Calculations on CaHgO2 (R-3m, #166) with PBEsol yield a lowest Γ-point phonon frequency excluding acoustic modes (imaginary reported as negative) of 115.0 1/cm, an average linear thermal expansion coefficient at 300 K of 8.948 10⁻⁶/K, an α⊥c(300 K) of 12.10 10⁻⁶/K, a linear thermal expansion coefficient parallel to the c axis at 300 K of 2.653 10⁻⁶/K, a Gruneisen gamma at 300 K of 0.882 and a constant-pressure heat capacity at 300 K of 84.12 J/(mol K).